First-principles data

r2SCAN with spin–orbit coupling gives Mo1 S2 Se4 W2 (space group No. 156) a spin splitting of the conduction band of 18 meV.